Compound & Symmetry & Functional & Result \\
\hline
triclinic C$_{12}$H$_{14}$FeN$_2$O$_2$S$_2$ & #2 & r2SCAN+rVV10 & nitrogen 2p occupation number per atom 3.2; occupied N 2p band center relative to the valence band maximum -5.99 eV; hydrogen 1s occupation number per atom 0.7; occupied H 1s band center relative to the valence band maximum -6.57 eV; iron 3d occupation number per atom 6.7; occupied Fe 3d band center relative to the valence band maximum -2.51 eV \\
monoclinic Br2 Cl3 F1 K6 & #12 & r2SCAN+rVV10 & energy above the convex hull 49 meV per atom; cohesive energy (E$_{coh}$) 3.36 eV/atom; density 2.40 g/cm^3 \\
rhombohedral Hf2 Ru3 Sb2 & #160 & r2SCAN shifted to the HSE06 gap & calculated absorption onset relative to the band gap 0.12 eV; direct absorption onset at α = 10 μm⁻¹ 1.62 eV; direct optical absorption coefficient α at λ = 589 nm 72 per μm; maximum theoretical PV efficiency for a 0.5-micrometer-thick absorber (direct absorption only) 28.9 % \\
ZrNbO4F & P2221 & r²SCAN & elastic constant C$_{11}$ 271 GPa; elastic constant C$_{12}$ 61.7 GPa; elastic constant C$_{13}$ 60.1 GPa; elastic constant C$_{22}$ 378 GPa; elastic constant C$_{23}$ 132 GPa; elastic constant C$_{33}$ 251 GPa \\